DFT results

Compound  Functional  Remark  Result
lutetium in contact with aluminum arsenide (001)  r2SCAN with HSE06 band edges  this method failed a lab check: a barrier's change between two contacts on one III–V crystal; this method failed a lab check: a barrier's change between two nitrides or other such compounds on Si or Ge  n-type SBH 0.33 eV; p-type SBH 1.66 eV
PdH on InGaP2(110)  r2SCAN with HSE06 band edges  this method failed its lab check  n-type SBH 0.95 eV; p-type SBH 0.78 eV
dititanium nitride in contact with AlGaN2 (000-1)  r2SCAN with HSE06 band edges  this method failed its lab check  n-type SBH 1.54 eV; p-type SBH 2.64 eV
PdSi on Si(001), with segregated Sc  r2SCAN with HSE06 band edges  this method failed its lab check  n-type SBH 0.37 eV; p-type SBH 0.75 eV
P-6m2 MoP(0001) on P-3m1 Ba3MgNb2O9(0001)  r2SCAN+rVV10 with HSE06 band edges  this method failed a lab check: a barrier's change between two metals on one substrate  n-type SBH 0.254 eV; p-type SBH 4.00 eV
vanadium (110) contact to 1L-MoSe2  r2SCAN+rVV10 with HSE06 band edges  this method failed a lab check: a barrier's change between two contacts, against spectra  n-type SBH 0.847 eV; p-type SBH 0.958 eV
tetragonal yttrium tetraboride (100) on indium monoselenide (0001) (P-6m2)  r2SCAN+rVV10 with HSE06 band edges  this method failed a lab check: a barrier's change between two metals on one substrate  n-type SBH 0.80 eV; p-type SBH 0.30 eV
Au(111) on LaScO3(100) (orthorhombic perovskite structure)  r2SCAN+rVV10 with HSE06 band edges  -  n-type SBH 3.10 eV